DFT results

Formula; Space group; Functional; Result
MgCd₅S₄Te₂; P3m1; AM05; unit cell volume (12 atoms) 337.3 Å³
La₂CuZn₄Ge₃; P-4m2; r2SCAN meta-GGA; "unit cell volume 190.7 Å³; number of atoms in the cell 10"
Ba2AuSb; Fm-3m; GAM; unit cell volume (Z = 4) 612.2 Å³
Y₄Se₃SCl₄; Fmm2; DFT-LDA; unit cell volume (48 atoms) 1270 Å³
BaZn₂AsP; Pnma; r2SCAN meta-GGA; "unit cell volume (Z = 4) 442.4 Å³; volume per atom 22.12 Å³"
Ho₂In; P6₃/mmc; r2SCAN meta-GGA; "unit cell volume 164.5 Å³; number of atoms in the cell 6"
Ag2CdGeSe4; Fmm2; PET-OMat-S (machine-learned potential); unit cell volume (Z = 4) 875.0 Å³
Mg₈GaSn₂; C2/m; r2SCAN meta-GGA; unit cell volume (Z = 2) 491.0 Å³